DFT results

| Formula | Space group | Method | Calculated optical absorption onset relative to E$_{g}$ [eV] | Photon energy at which the direct absorption coefficient reaches 10 μm⁻¹ [eV] | α at 589 nm (direct transitions only) [per μm] | η$_{max}$ of an ideal 0.5 μm thick solar cell (direct transitions only) [%] |
|---|---|---|---|---|---|---|
| CaBiMnO5 | P21/c | r²SCAN+U shifted to the HSE06 gap | 0.06 | 3.13 | 0.00 | 7.7 |